Simulation summary

Formula & Symmetry & Method & Bulk modulus B$_{0}$ [GPa] \\
\hline
LiZn(CO$_{3}$)(OH) & Pmn2$_{1}$ & r²SCAN & 61 \\
MgFeAlO4 & P4122 & r2SCAN+U & 198 \\
Ba$_{5}$Au$_{4}$Zn & P4/mmm & r²SCAN & 33 \\
CsKNa$_{2}$Te$_{2}$ & P$\bar{3}$m1 & PET-OMAD-S+D3(BJ) (machine-learned potential) & 18 \\